Compound, Space group, Case, Method, Volume [Å³ per atom]
Ti2TaMo3, Cmmm, -, TM, 16
Ni₂Si₀.₃₇₅Ge₀.₆₂₅O₄, Fd3̄m, randomly mixed alloy, r2SCAN+U, 10